Calculated properties

crystal	symmetry	method	net moment [μB/formula unit]
Au4Ca3Ga7	Immm	r2SCAN	0.00
LaHg2	P6/mmm	r2SCAN	0.23